DFT results

- Ni6GaTe2 in I4mm: r²SCAN unit cell volume 259.0 Å³, number of formula units Z 2, volume per atom 14.39 Å³
- AuLiCuPSe₄ in I4̄: r²SCAN+SOC unit cell volume 355.0 Å³, number of atoms in the cell 16
- AgAu₇CuSn₂ in Cm: PET-OMat-S (machine-learned potential) unit cell volume (Z = 2) 423.6 Å³, volume per atom 19.25 Å³
- KAlS2 in C2/c: r²SCAN unit cell volume (Z = 4) 427.7 Å³, volume per atom 26.73 Å³
- gallium antimonate in P2₁/c: MACE-MPA-0 (machine-learned potential) unit cell volume 134.7 Å³, number of atoms in the cell 12, volume per atom 11.23 Å³
- ordered In₀.₂₅Ga₀.₇₅N in Pm3̄m: PET-OMAD-S (machine-learned potential) unit cell volume (8 atoms) 82.99 Å³
- Hf₄Zr₃Ti₃Rh₂ in R3̄m: PBEsol unit cell volume (hexagonal axes) 681.5 Å³, number of formula units Z 3
- triclinic bismuth nickelate: r²SCAN+U unit cell volume (20 atoms) 236.6 Å³, volume per atom 11.83 Å³
- AlB2-type titanium diboride in P6/mmm: PBEsol unit cell volume (Z = 1) 25.11 Å³
- Pb₃Zn₃TeS₂Se₃ in P31m: LDA unit cell volume 334.4 Å³, number of atoms in the cell 12
- RhAl₃ in Pm3̄m: PET-OMat-S (machine-learned potential) unit cell volume (4 atoms) 58.05 Å³
- Ga5P3As2 in R3m: GFN1-xTB (tight binding) unit cell volume (hexagonal axes, 30 atoms) 691.0 Å³
- In3PAs2 in Imm2: PBEsol unit cell volume 325.2 Å³, number of atoms in the cell 12
- Bi₂In₂Te₃Se₂ in R3̄m: optB86b-vdW unit cell volume (hexagonal axes) 881.0 Å³, number of atoms in the cell 27, volume per atom 32.63 Å³
- ordered PbHf₀.₅Ti₀.₅O₃ in Pmm2: PBEsol+U unit cell volume (10 atoms) 133.3 Å³, volume per atom 13.33 Å³
- CdZn2O3 in Imm2: PBEsol unit cell volume 156.4 Å³, number of formula units Z 2, volume per atom 13.03 Å³
- Hf₄InC₂Te in Amm2: MACE-MPA-0 (machine-learned potential) unit cell volume 281.9 Å³, number of formula units Z 2, volume per atom 17.62 Å³
- SrMgCuAs₂ in P3m1: RPBE unit cell volume (Z = 1) 120.6 Å³
- Zr₂TiNbN₄ in Pmmm: AM05 unit cell volume (8 atoms) 87.72 Å³
- Nb₃TeI₇ in P3m1: PET-OMAD-S+D3(BJ) (machine-learned potential) unit cell volume (11 atoms) 315.3 Å³
- YGaAlN₃ in P3m1: r²SCAN unit cell volume (Z = 1) 64.38 Å³
- TaNb₂VO₁₀ in Pm: r²SCAN unit cell volume (14 atoms) 185.5 Å³, volume per atom 13.25 Å³
- Li4PbP2 in R-3m: MACE-MPA-0 (machine-learned potential) unit cell volume (hexagonal axes) 428.7 Å³, number of atoms in the cell 21, volume per atom 20.42 Å³
- Ba₄LaPu₃O₁₂ in Im3̄m: r²SCAN unit cell volume (Z = 2) 694.0 Å³
- Sn2SeS3 in R-3m: B1WC unit cell volume (hexagonal axes) 852.3 Å³, number of formula units Z 6
- TiHfCN in R3m: r²SCAN unit cell volume (hexagonal axes, 12 atoms) 131.7 Å³, volume per atom 10.97 Å³
- La2Zr2O7 in Fd-3m: vdW-DF-cx unit cell volume 1248 Å³, number of formula units Z 8, volume per atom 14.18 Å³
- HfPtSn in F-43m: r²SCAN+rVV10 unit cell volume 252.8 Å³, number of atoms in the cell 12
- AgGaSeTe in Cc: PET-OMAD-S (machine-learned potential) unit cell volume 432.2 Å³, number of formula units Z 4
- Na₃Mn₂FeO₆ in C2/m: r²SCAN+U+rVV10 unit cell volume (Z = 2) 253.4 Å³
- K₂AlH₅ in P4/mmm: vdW-DF3-opt1 unit cell volume (Z = 1) 117.6 Å³
- hexagonal La2O3 in P-3m1: r²SCAN unit cell volume (5 atoms) 82.15 Å³